DFT results

Calculations on Sr$_{2}$Ca$_{6}$Si$_{3}$Ge [Pm] with DFT-PBEsol yield a volume of the conventional unit cell of 338.6 Å³, a number of formula units Z of 1 and a volume per atom of 28.22 Å³.
Calculations on CdZn$_{2}$Te$_{3}$ [Imm2] with bond-order (force field) yield a cell volume of 352.9 Å³ and a number of formula units Z of 2.
Calculations on MoP [P-6m2] with DFT-PBE yield a cell volume of 29.02 Å³, a number of atoms in the cell of 2 and a volume per atom of 14.51 Å³.
With r2SCAN+U+rVV10, we obtain for BaCdCo$_{2}$O$_{5}$ [P4/mmm] a conventional cell volume (9 atoms) of 109.7 Å³ and a volume per atom of 12.19 Å³.
Calculations on NbOBr2 [C2] with rVV10 yield a volume of the unit cell of 371.9 Å³ and a number of atoms in the cell of 16.
Calculations on La$_{2}$YCr$_{3}$O$_{9}$ [P6$_{3}$cm] with PBE+U yield a unit cell volume of 416.4 Å³ and a number of formula units Z of 2.
With DFT-r2SCAN, we obtain for Pt$_{2}$B [P6$_{3}$/mmc] a unit cell volume (Z = 2) of 76.74 Å³.
With DFT-HSE06, we obtain for Pb2Zn2SeSTe2 [Pm] a cell volume V (8 atoms) of 232.7 Å³ and a volume per atom of 29.09 Å³.